Formula  Symmetry  Functional  Remark  Result
NiSi3P4  I-42m  r2SCAN+SOC  The undoped crystal's own electrons and holes change the coefficient by 10 μV/K or more up to 10¹⁹ per cm³ at 600 K and up to 10²⁰ at 900 K, and the second set's often at heavier doping and lower temperature too. Those values hang on the gap, and on giving electrons and holes the same relaxation time. r2SCAN usually makes a gap too narrow. HSE06 gives these bands a gap of 0.90 eV  intrinsic conductivity normalised by the relaxation time τ at 300 K 0.00085 ×10¹⁸ per Ω m s; intrinsic conductivity normalised by the relaxation time τ at 600 K 0.17 ×10¹⁸ per Ω m s; intrinsic conductivity normalised by the relaxation time τ at 900 K 1.4 ×10¹⁸ per Ω m s
Ruddlesden–Popper Ti2Nd2O5S2  -  r2SCAN+SOC  The undoped crystal's own electrons and holes change the coefficient by 10 μV/K or more up to 10¹⁸ per cm³ at 900 K, and the second set's often at heavier doping and lower temperature too. Those values hang on the gap, and on giving electrons and holes the same relaxation time. r2SCAN usually makes a gap too narrow. In the DFT code and without spin-orbit coupling, HSE06 gives these bands a gap of 2.02 eV  intrinsic conductivity normalised by the relaxation time τ at 600 K 0.00016 ×10¹⁸ per Ω m s; intrinsic conductivity normalised by the relaxation time τ at 900 K 0.0095 ×10¹⁸ per Ω m s
HfSiTe (hafnium silicon telluride)  P4/nmm, tetragonal  r2SCAN+SOC  The undoped crystal's own electrons and holes change the coefficient by 10 μV/K or more up to 10²¹ per cm³ at 300 K, up to 10²¹ at 600 K and up to 10²¹ at 900 K, and the second set's often at heavier doping and lower temperature too. Those values, of which some even have their sign reversed, hang on the overlap, and on giving electrons and holes the same relaxation time. r2SCAN can close a real gap. HSE06 gives these bands no gap  intrinsic conductivity normalised by the relaxation time τ at 300 K 250 ×10¹⁸ per Ω m s; intrinsic conductivity normalised by the relaxation time τ at 600 K 250 ×10¹⁸ per Ω m s; intrinsic conductivity normalised by the relaxation time τ at 900 K 240 ×10¹⁸ per Ω m s
In2GeS  I-42d, tetragonal  r2SCAN+SOC  The undoped crystal's own electrons and holes change the coefficient by 10 μV/K or more up to 10¹⁹ per cm³ at 600 K and up to 10²⁰ at 900 K, and the second set's often at heavier doping and lower temperature too. Those values, of which some even have their sign reversed, hang on the gap, and on giving electrons and holes the same relaxation time. r2SCAN usually makes a gap too narrow. HSE06 gives these bands a gap of 0.70 eV  intrinsic conductivity normalised by the relaxation time τ at 300 K 0.0013 ×10¹⁸ per Ω m s; intrinsic conductivity normalised by the relaxation time τ at 600 K 0.17 ×10¹⁸ per Ω m s; intrinsic conductivity normalised by the relaxation time τ at 900 K 0.90 ×10¹⁸ per Ω m s